Simulation summary

[optB88-vdW] LiZrPtGa in F-43m: unit-cell volume = 254.7 Å³, number of atoms in the cell = 16, volume per atom = 15.92 Å³
[GGA-PBEsol] Fe₂CoPdB₂ in Pma2: unit cell volume (Z = 2) = 112.8 Å³